Calculated properties

| Formula | Space group | System | Method | Remark | Result |
|---|---|---|---|---|---|
| 62.8HfO<sub>2</sub>-16.3Bi<sub>2</sub>O<sub>3</sub>-20.9SiO<sub>2</sub> glass (mol%) | - | - | r2SCAN+rVV10 | a learned potential made the glass | harmonic phonon specific heat at 100 K 0.129 kJ/(kg K); harmonic phonon specific heat at 150 K 0.184 kJ/(kg K); harmonic phonon specific heat at 200 K 0.226 kJ/(kg K); harmonic phonon specific heat at 250 K 0.258 kJ/(kg K); harmonic phonon specific heat at room temperature 0.282 kJ/(kg K); harmonic phonon specific heat at 400 K 0.313 kJ/(kg K) |
| monoclinic Ca2 O17 P6 | P2<sub>1</sub> | - | r2SCAN | - | electron effective mass m<sub>e</sub>* at 10° from a 0.64 mₑ; electron effective mass perpendicular to that direction 0.55 mₑ |
| tetragonal chromium monoxide (CrO) | P4<sub>2</sub>/mmc | - | HSE06 | not the ground state; doubtful | lowest zone-center optical phonon frequency (negative if imaginary) 187.7 cm-1 |
| gypsum (CaSO<sub>4</sub>·2H<sub>2</sub>O) | - | - | r2SCAN+rVV10 | - | electron effective mass parallel to the layers 0.55 mₑ; electron DOS effective mass 0.54 mₑ; 300 K effective density of conduction-band states N<sub>C</sub> 1e+19 per cm³; energy separation between the two lowest conduction bands 1.46 eV; effective mass of a hole (m*<sub>h</sub>) 14 mₑ; in-plane hole effective mass m*<sub>h</sub>,∥ 11 mₑ |
| Ca3La2PuN6 | C2/m | - | r2SCAN | - | volume per atom 16.1 Å³/atom |
| trigonal Mg1 Sb2 Sr2 | P-3m1 | - | LDA | - | lowest zone-center optical phonon frequency (negative if imaginary) 64.95 cm-1 |
| 2H-tungsten disulphide | P6<sub>3</sub>/mmc | sulfur divacancy (V<sub>S</sub>–V<sub>S</sub>) | HSE06 | v_S–v_S(-2) has its parts in two layers | pairing energy (positive = bound) for n-type limit, E<sub>F</sub> = E<sub>c</sub> -0.06 eV |
| B<sub>70</sub>H<sub>30</sub> glass (2.133 g/cm3) | - | - | r2SCAN+rVV10 | a learned potential made the glass; the glass is under strong stress; the alloy has partly unmixed | cell pressure 17.4 GPa |